Sc3Ga2Al4 in C2/m was studied in DFT (r2SCAN), where its B0 equals 90 GPa.
Within DFT (r2SCAN), tetragonal Au₃Cd₅ in I4/mcm, no. 140 is found to have a B0 of 88 GPa.
Within DFT (r2SCAN), hexagonal MoMnP in P6̄2m, no. 189 is found to have a B0 of 198 GPa.
monoclinic ZrSiSb₂ in Pm, no. 6 was studied in DFT (r2SCAN), where its B0 equals 89 GPa.
Y2Co2NiB6 in Cmmm was studied in DFT (r2SCAN), where its B0 equals 206 GPa.
tetragonal Nb₄CoAs in P4/mcc, no. 124 was studied in DFT (r2SCAN), where its B0 equals 198 GPa.
orthorhombic Ru₂PdGa₃ in Cmmm, no. 65 was studied in DFT (r2SCAN), where its B0 equals 205 GPa.
rutile MgF2 in P42/mnm was studied in DFT (r2SCAN), where its B0 equals 105 GPa. When it is measured, the bulk modulus is 99.1 GPa.
monoclinic FeAsTe in P2₁/c, no. 14 was studied in DFT (r2SCAN), where its B0 equals 118 GPa.
Within DFT (r2SCAN), orthorhombic ZnMnCrS₄ in Imma, no. 74 is found to have a B0 of 89 GPa.
GaAlAsP in I212121 was studied in DFT (r2SCAN), where its B0 equals 81 GPa.
Within DFT (PBEsol), Ta2ZrWC2 in P3m1 is found to have a B0 of 247 GPa.
monoclinic Ti₂Te₂S in P2₁/m, no. 11 was studied in DFT (r2SCAN), where its B0 equals 46 GPa.
CaSnAs in P4/nmm was studied in r2SCAN+rVV10, where its B0 equals 49 GPa.
Within DFT (r2SCAN), tetragonal Mn₂Rh₅SiB₂ in P4/mbm, no. 127 is found to have a B0 of 234 GPa.
orthorhombic BaDyCuTe₃ in Cmcm, no. 63 was studied in r2SCAN+rVV10, where its B0 equals 43 GPa.
Within DFT (r2SCAN), tetragonal V₃Mo₂Ru in P4/mmm, no. 123 is found to have a B0 of 250 GPa.
antiperovskite Co₃InN was studied in DFT (r2SCAN), where its B0 equals 215 GPa.
Within DFT (r2SCAN), monoclinic HfZr₂Ni₄As₄ in Pm, no. 6 is found to have a B0 of 146 GPa.
Zn2SeTe in P3m1 was studied in DFT (PBEsol), where its B0 equals 56 GPa.
tetragonal ordered Sr₀.₅Ca₀.₅GaN in P4mm, no. 99 was studied in DFT (r2SCAN), where its B0 equals 73 GPa.
Ti8ZnCd in Cmmm was studied in PET-MAD-S 1.6 (machine-learned potential), where its B0 equals 98 GPa.
tetragonal Lu₆CoV₅O₂₄ in I4̄, no. 82 was studied in r2SCAN+U, where its B0 equals 164 GPa.
tetragonal Y₂Zn₂Al in P4/mbm, no. 127 was studied in DFT (PBEsol), where its B0 equals 72 GPa.